DFT results

When Sr2Pt2Zn (Immm) is calculated with DFT (r2SCAN), the plasma energy is 4.71 eV, the root-mean-square Fermi velocity is 6.72 ×10⁵ m/s, the ρ0λ product is 15.7 ×10⁻¹⁶ Ω m², the minimum plasma energy ħω_p is 3.73 eV, the highest plasma frequency ωp in any direction is 5.44 eV and the ρ × λ (best axis) is 12.0 ×10⁻¹⁶ Ω m².
We ran a learned potential on La0.5Si0.28Al0.22O1.64 glass and found that its density (d) is 4.700 g/cm³, its total atom concentration is 68.261 atoms/nm³ and its mean cationic coordination number is 5.646.